Simulation summary

[r²SCAN] tetragonal Sr2MgAu4Si3 in P-4m2: CIELAB lightness L* = 78, redness (a*) = -3, CIELAB b* (+ yellow, − blue) = 4, C* value in CIELAB color space = 5